First-principles data

orthorhombic BiAg₂NaTe₄ [Fmm2, no. 42]
functional: DFT (LDA)
unit cell volume: 1109 Å³
number of formula units Z: 4
volume per atom: 34.65 Å³

monoclinic Au₂Mg₃Y₂ [C2/m, no. 12]
functional: DFT (r2SCAN)
unit-cell volume (Z = 2): 317.5 Å³

LuOI [P4/nmm]
functional: PBE+D3(BJ)
unit cell volume: 132.6 Å³
number of formula units Z: 2

Ti2VAl2 [Amm2]
functional: PET-OMAD-S (machine-learned potential)
unit cell volume: 150.9 Å³
number of atoms in the cell: 10

InGaAlSb2As [Cc]
functional: DFT (LDA)
volume of the conventional unit cell (24 atoms): 663.1 Å³

HgPb7 [Fm-3m]
functional: DFT (r2SCAN)
cell volume (Z = 4): 968.3 Å³
volume per atom: 30.26 Å³

InGa4As5 [R3m]
functional: DFT (r2SCAN)
cell volume (hexagonal axes): 716.2 Å³
number of formula units Z: 3

trigonal Ni₂CoV₂Si₄ [P3m1, no. 156]
functional: hybrid DFT (HSE06)
remark: doubtful
unit cell volume: 119.5 Å³
number of formula units Z: 1

tetragonal WCs₂OCl₅ [I4mm, no. 107]
functional: DFT-PBEsol
unit cell volume (Z = 2): 511.4 Å³
volume per atom: 28.41 Å³

hexagonal MgS [P6₃mc, no. 186]
functional: DFT (LDA)
unit-cell volume (Z = 6): 268.7 Å³

rhombohedral Mg₂B [R3̄m, no. 166]
functional: BLYP
volume of the unit cell (hexagonal axes): 290.9 Å³
number of formula units Z: 6
volume per atom: 16.16 Å³

monoclinic VSc₂Te₅ [Pc, no. 7]
functional: r2SCAN+rVV10
cell volume V: 906.9 Å³
number of formula units Z: 4

orthorhombic GaLiSe₂ [Ibam, no. 72]
functional: MACE-MPA-0 (machine-learned potential)
unit-cell volume: 410.9 Å³
number of atoms in the cell: 16

cubic AuSb [Fm3̄m, no. 225]
functional: SCAN+rVV10
volume of the conventional unit cell: 178.6 Å³
number of atoms in the cell: 8

tetragonal Pt₄Hf₃Sb₄ [I4̄2m, no. 121]
functional: DFT (r2SCAN)
unit-cell volume: 504.5 Å³
number of atoms in the cell: 22

fcc Zr
functional: ADP (force field)
conventional cell volume (4 atoms): 93.54 Å³

orthorhombic Ga₄NP₂Sb [Pmm2, no. 25]
functional: DFT (r2SCAN)
conventional cell volume (Z = 1): 156.5 Å³
volume per atom: 19.56 Å³

Ba4Mg4Bi2SbAsH4 [Pm]
functional: MS-PBEl
volume of the unit cell (16 atoms): 418.9 Å³

monoclinic GaBe₂NaCl₆ [C2/c, no. 15]
functional: DFT (r2SCAN)
volume of the unit cell: 906.8 Å³
number of atoms in the cell: 40
volume per atom: 22.67 Å³

TiMo2TaO8 [P-6m2]
functional: r2SCAN+rVV10
unit cell volume: 137.7 Å³
number of formula units Z: 1

LiAlF4 [I-4]
functional: r2SCAN+rVV10
volume of the conventional unit cell (Z = 2): 253.3 Å³

tetragonal BeNa₂SiO₄ [I4̄, no. 82]
functional: hybrid DFT (HSE06)
cell volume: 169.0 Å³
number of formula units Z: 2

tetragonal CuCa₂O₂Br₂ [I4/mmm, no. 139]
functional: PBE+D3(BJ)
unit cell volume (Z = 2): 250.7 Å³
volume per atom: 17.91 Å³

cubic GaCu₃ [Fm3̄m, no. 225]
functional: DFT (r2SCAN)
unit-cell volume (16 atoms): 194.9 Å³

cubic CdFeRhSc [F4̄3m, no. 216]
functional: PET-OMat-S (machine-learned potential)
volume of the unit cell (16 atoms): 266.3 Å³

monoclinic Rh₇V₃ [C2/m, no. 12]
functional: SevenNet-l3i5 (machine-learned potential)
remark: doubtful: it relaxed to a cell whose proportions differ from the given one's by over 8%
unit cell volume: 279.7 Å³
number of atoms in the cell: 20

δ-GaSe [P63mc]
functional: r2SCAN+D3(BJ)
volume of the unit cell (Z = 8): 391.7 Å³

tetragonal AgY₂LiTe₄ [P4̄, no. 81]
functional: r2SCAN+rVV10
unit cell volume (8 atoms): 237.2 Å³

tetragonal GaInCu₂S₄ [I4̄, no. 82]
functional: hybrid DFT (HSE06)
unit cell volume: 323.6 Å³
number of formula units Z: 2
volume per atom: 20.22 Å³

orthorhombic NiRbCsCl₅ [Imm2, no. 44]
functional: PET-OMat-S (machine-learned potential)
conventional cell volume (16 atoms): 526.7 Å³

hexagonal AlHf₆As₂ [P6̄2m, no. 189]
functional: hybrid DFT (HSE06)
volume of the unit cell (9 atoms): 175.9 Å³
volume per atom: 19.55 Å³

Ti6W3NiPd2 [Immm]
functional: EAM (force field)
volume of the conventional unit cell (Z = 2): 398.5 Å³